DFT results

With rev-vdW-DF2, we obtain for the lithium scandium bismuth telluride Li2ScBiTe4 (P2/m) a ΔH_f of -0.90 eV/atom.
Calculations on tetragonal BaMoO4 with r²SCAN+D4 yield a ΔH_f of -2.79 eV/atom. Experiment gives it a formation enthalpy of -373.8 kcal/mol, or -2.702 eV/atom (298 K).
Calculations on a random alloy of SrHf0.5Sn0.5O3 (I4/mcm) with r²SCAN (remark: The cell didn't keep the structure that is given, since the atoms of one kind of site moved 0.32 Å together, so its values are those of a distorted form) yield a ΔH_f of -3.07 eV/atom.
Calculations on Os4Si3Ge3 (C222) with PBEsol yield a ΔH_f of -0.27 eV/atom.